Y2MgSe4 (Fd-3m), at 300 K
functional: r²SCAN+rVV10
frequency below which heat is carried (50%): 33 cm-1
frequency below which heat is carried (90%): 95 cm-1

strontium diselenite (P-1), 300 K
functional: DFT-r2SCAN
frequency below which heat is carried (50%): 35 cm-1
frequency below which heat is carried (90%): 113 cm-1

KYO2 (R-3m), at 300 K
functional: DFT-r2SCAN
frequency below which heat is carried (50%): 98 cm-1
frequency below which heat is carried (90%): 215 cm-1

Sr6YGa(BO3)6 (R-3), 300 K
functional: DFT-r2SCAN
frequency below which heat is carried (50%): 55 cm-1
frequency below which heat is carried (90%): 136 cm-1